Sr5Bi3O12 in P-1 / DFT (r2SCAN) / cell volume 309.0 Å³ / number of formula units Z 1
Ba2ZrNbO6 in Fm-3m / DFT-PBE / cell volume V (Z = 4) 581.1 Å³